formula  space group  theory  remark  result
Sr2AgTe3  Cmcm  r²SCAN+rVV10  -  average atomic basin volume of silver from Bader analysis 23.5 Å³; average atomic basin volume of strontium from Bader analysis 20.4 Å³; average atomic basin volume of tellurium from Bader analysis 44.4 Å³
Zr3CoZn2  P4/mmm  HSE  not the ground state; doubtful  theoretical E_g 0.00 eV